{"compound": "RhZn3As3", "space_group": "P1", "method": "r²SCAN+rVV10", "cell volume [Å³]": 1437, "number of formula units Z": 11}